Compound  Symmetry  Theory  Result
CaMg2Ir  Pnma  r²SCAN  real relative permittivity (n² − k²) at 633 nm -4.8; imaginary part of the relative permittivity at 633 nm 15
HfNbC2  R-3m, No. 166  r²SCAN  volume-normalized absorption cross section of a small nanosphere in water (400–700 nm) 12 μm²/μm³; volume-normalized absorption cross section of a small nanosphere in water (700–1350 nm) 12 μm²/μm³
Ba3CaSi2O9  P-3m1  r²SCAN  computed VBM–CBM gap 0.00 eV
Ca3ZnAl4O10  Pca2_1, No. 29  r²SCAN  shear modulus G 59.8 GPa; elastic modulus 151 GPa; Poisson coefficient 0.26; density 3.28 g cm⁻³; hydrostatic bulk modulus 104 GPa; universal anisotropic index 0.08